Simulation summary

RbInPb [P4/nmm] by r2SCAN meta-GGA → cell volume V (6 atoms) 224.8 Å³, volume per atom 37.47 Å³
MgZnSc4Se8 [F-43m] by PET-OMat-S (machine-learned potential) → conventional cell volume 1391 Å³, number of formula units Z 4, volume per atom 24.83 Å³
ordered SrZr0.5Hf0.5O3 [C2/m] by GGA-PBE → cell volume 281.7 Å³, number of atoms in the cell 20
Rb2CuBr3Cl [Amm2] by r2SCAN meta-GGA (remark: not the ground state) → volume of the conventional unit cell 510.8 Å³, number of formula units Z 2
KBiZr2O6 [Pmm2] by MACE-MPA-0 (machine-learned potential) → unit-cell volume 151.0 Å³, number of atoms in the cell 10
RbBePO4 (rubidium beryllium phosphate) [F-43m] by r2SCAN meta-GGA → conventional cell volume 385.0 Å³, number of formula units Z 4
CaFe2PtO6 [Pbca] by r2SCAN meta-GGA → unit-cell volume 976.8 Å³, number of atoms in the cell 80
Mn2VO6 [P4_2/mnm] by r2SCAN+U → unit-cell volume 171.0 Å³, number of atoms in the cell 18
ordered MgS0.25Se0.75 [I-42m] by GGA-PBEsol → volume of the conventional unit cell 403.1 Å³, number of atoms in the cell 16, volume per atom 25.19 Å³
BaAu2SnS4 [Pban] by r2SCAN meta-GGA → unit-cell volume (16 atoms) 437.9 Å³
CuSbPCl [P3m1] by DFT-LDA → volume of the unit cell (Z = 1) 80.36 Å³
GdLu3O6 [Ibca] by r2SCAN meta-GGA → unit cell volume (Z = 8) 1148 Å³
CsRbPb2I6 [P4/mmm] by GGA-PBEsol → cell volume V 485.1 Å³, number of formula units Z 1, volume per atom 48.51 Å³
SnGeS2Se2 [C2/m] by HSE06+D3 → cell volume 284.1 Å³, number of formula units Z 2
CsSO2F [P21/m] by r2SCAN+rVV10 → cell volume (10 atoms) 211.9 Å³
GdScB4 [P6/mmm] by r2SCAN meta-GGA → volume of the conventional unit cell (Z = 1) 67.20 Å³
TlO4F [F-43m] by r2SCAN meta-GGA → cell volume (24 atoms) 385.2 Å³
LaRuSi [P4/nmm] by r2SCAN meta-GGA → unit-cell volume (6 atoms) 129.7 Å³
AuCuSb [P4/nmm] by GGA-PBE → unit cell volume 118.2 Å³, number of formula units Z 2
Mo2SSe3 [P-6m2] by PET-OMAD-S+D3(BJ) (machine-learned potential) → volume of the unit cell 216.4 Å³, number of formula units Z 2
Mg2AgAu [P4/mmm] by TPSS → unit cell volume 71.53 Å³, number of formula units Z 1, volume per atom 17.88 Å³
RbCuSc2Zr2F16 [P-1] by HSE06 hybrid DFT → unit-cell volume 286.2 Å³, number of formula units Z 1, volume per atom 13.01 Å³
HfAu3 [R-3m] by r2SCAN+rVV10 → unit-cell volume (hexagonal axes) 650.5 Å³, number of atoms in the cell 36
ordered Sr0.5Ca0.5HfN2 [P4mm] by DFT-LDA → unit-cell volume (8 atoms) 124.0 Å³